DFT results

At the MACE-MPA-0+D3(BJ) (machine-learned potential) level, rhombohedral Sb₂Te₃ in R3̄m shows a volume of the unit cell (hexagonal axes) of 472.9 Å³ and a number of formula units Z of 3. According to rVV10, S₄SnTe in P2/m has a conventional cell volume of 146.6 Å³, a number of atoms in the cell of 6 and a volume per atom of 24.43 Å³. At the DFT-PBEsol level, Ru₃NiSi₄ (ruthenium nickel silicide) in Pm shows a unit cell volume (Z = 1) of 103.7 Å³ and a volume per atom of 12.96 Å³. At the PET-MAD-S 1.6 (machine-learned potential) level, SSe₅Sn₅ in C2/m shows a unit-cell volume of 596.6 Å³, a number of formula units Z of 2 and a volume per atom of 27.12 Å³. According to BLYP, Ag₃AuCuNi₃Sn₄ in P2/m has a unit cell volume (12 atoms) of 232.7 Å³. According to DFT-r2SCAN, ThBeGa₂B (thorium beryllium gallium boride) in I4mm has a cell volume of 152.6 Å³ and a number of atoms in the cell of 10. At the DFT-r2SCAN level, Ba₄Mg intermetallic in I4/m shows a cell volume of 562.3 Å³ and a number of atoms in the cell of 10. At the DFT-r2SCAN level, TlMnF3 in Pm-3m shows a unit cell volume of 75.70 Å³ and a number of atoms in the cell of 5. At the DFT-r2SCAN level, ZrNiB₄ (zirconium nickel boride) in Cmmm shows a cell volume (24 atoms) of 212.7 Å³ and a volume per atom of 8.862 Å³. At the SevenNet-0+D3(BJ) (machine-learned potential) level, SSe₃SnZr in Pm shows a volume of the conventional unit cell (12 atoms) of 287.0 Å³ and a volume per atom of 23.91 Å³. At the DFT-PBE level, Ta2CrN3 in P-6 shows a cell volume of 64.80 Å³ and a number of atoms in the cell of 6. At the DFT-r2SCAN level, B₂Ru₅SiW₂ in P4/mbm shows a unit cell volume (Z = 2) of 242.6 Å³.